[r²SCAN] potassium sodium hexafluorosilicate (F4̄3m, cubic): unit-cell volume (36 atoms) = 497.2 Å³
[r²SCAN] GaZr4N3 (P63/mmc): volume of the conventional unit cell (Z = 2) = 225.1 Å³
[optB86b-vdW] CsYZnSe₃ (Cmcm, orthorhombic): conventional cell volume = 709.7 Å³, number of formula units Z = 4, volume per atom = 29.57 Å³
[PET-OMAD-S (machine-learned potential)] YAu₂Ge₂ (I4/mmm, tetragonal): conventional cell volume (10 atoms) = 193.7 Å³
[r²SCAN] Mg₂AlCr₃S₈ (R3̄m, rhombohedral): conventional cell volume (hexagonal axes, 42 atoms) = 790.9 Å³, volume per atom = 18.83 Å³
[r2SCAN+rVV10] Zr₂Br₃Cl (Cm, monoclinic): unit-cell volume = 300.2 Å³, number of formula units Z = 2
[GGA-PBEsol] strontium aluminum niobate (P4/mmm, tetragonal): cell volume (Z = 1) = 119.5 Å³
[r²SCAN] CaAu₁₀Bi (Pmmm, orthorhombic): cell volume (12 atoms) = 248.8 Å³
[GGA-PBE] InCuOTe (Pmm2, orthorhombic): cell volume (4 atoms) = 87.52 Å³
[r2SCAN+U] LiMg2AlV4O8 (I-42d): cell volume = 606.7 Å³, number of formula units Z = 4
[r2SCAN+rVV10] SiC₂F₅ (P1̄, triclinic): cell volume = 873.0 Å³, number of atoms in the cell = 64
[r²SCAN] hexagonal yttrium disilicide: unit cell volume = 57.33 Å³, number of formula units Z = 1
[r²SCAN] LiAg₂Sb (P6₃/mmc, hexagonal): volume of the conventional unit cell (8 atoms) = 158.2 Å³
[r²SCAN] Ga₉Pb₂Bi₉ (R3m, rhombohedral): unit cell volume (hexagonal axes) = 1981 Å³, number of formula units Z = 3, volume per atom = 33.02 Å³
[PET-OMat-S (machine-learned potential)] Rb₂LiSbI₆ (Fm3̄m, cubic): unit-cell volume = 1743 Å³, number of formula units Z = 4
[GAM] WTiSiGe₃ (C2, monoclinic) (remark: doubtful: it relaxed to a cell whose proportions differ from the given one's by over 8%): unit-cell volume (Z = 2) = 170.4 Å³
[PBE+D3(BJ)] Ti₂ZrSe₄Te₂ (C2/m, monoclinic): unit cell volume (18 atoms) = 420.4 Å³, volume per atom = 23.36 Å³
[r²SCAN] Zr₂CuAl₃ (P6/mmm, hexagonal): volume of the conventional unit cell (Z = 2) = 208.9 Å³, volume per atom = 17.41 Å³
[r²SCAN] fcc yttrium trihydride: unit-cell volume = 137.1 Å³, number of atoms in the cell = 16, volume per atom = 8.572 Å³
[PET-MAD-S 1.6 (machine-learned potential)] KLaTi₂O₆ (P4/mmm, tetragonal): unit-cell volume = 119.1 Å³, number of atoms in the cell = 10, volume per atom = 11.91 Å³
[LDA] Mg₂Y (Fd3̄m, cubic): volume of the conventional unit cell (24 atoms) = 582.3 Å³
[GGA-PBE] Hg3Ga (P63/mmc): conventional cell volume (8 atoms) = 199.8 Å³
[r²SCAN] LaScFe₂Ge₂C (Cm, monoclinic): unit cell volume (Z = 2) = 236.9 Å³
[r2SCAN+rVV10] Ag4Cl6F (C2): conventional cell volume (Z = 2) = 512.4 Å³
[r²SCAN] Nb₄VTe₄ (Cm, monoclinic): unit-cell volume (18 atoms) = 429.5 Å³
[GGA-PBEsol] LaMnNbO₆ (P312, trigonal): conventional cell volume (Z = 1) = 116.2 Å³
[LDA] In3GaN4 (Pm): volume of the conventional unit cell = 113.5 Å³, number of atoms in the cell = 8
[PET-OMat-S (machine-learned potential)] Ba₃RhC₃N₃ (P6₃/m, hexagonal): cell volume = 446.3 Å³, number of formula units Z = 2
[r2SCAN+U] Ca2NiTcO6 (P21/c): unit-cell volume = 225.8 Å³, number of formula units Z = 2
[r²SCAN] Er4Sc2O9 (C2/m): unit cell volume (Z = 2) = 375.0 Å³, volume per atom = 12.50 Å³
[GGA-PBEsol] IrPt₃Ni₃ (R3̄, rhombohedral): volume of the conventional unit cell (hexagonal axes, Z = 6) = 546.7 Å³
[LDA] GeTiO₃ (P4mm, tetragonal): cell volume V (5 atoms) = 59.04 Å³